{"compound": "molybdenum trioxide-II", "system": "Mo_O + O_Mo antisite pair, charge: 0", "method": "r2SCAN+rVV10", "remark": "ends as another defect, in which an exchanged atom lies far from the site that it was given", "energy to exchange two nearby atoms [eV]": 7.25}
{"compound": "Ta3Zn3N", "space_group": "Fd-3m", "system": "Ta and Zn on each other's sites, charge: 0", "method": "r2SCAN meta-GGA", "energy to exchange two nearby atoms [eV]": 2.78}
{"compound": "kagome iron monostannide", "space_group": "P6/mmm, no. 191", "system": "Fe_Sn + Sn_Fe antisite pair, charge: 0", "method": "r2SCAN meta-GGA", "remark": "ends as another defect, in which an exchanged atom lies far from the site that it was given", "energy to exchange two nearby atoms [eV]": 2.03}
{"compound": "D8₈ Mn5Si3", "system": "Mn_Si + Si_Mn antisite pair, charge: 0", "method": "r2SCAN meta-GGA", "remark": "ends as another defect, in which an exchanged atom lies far from the site that it was given", "energy to exchange two nearby atoms [eV]": 2.67}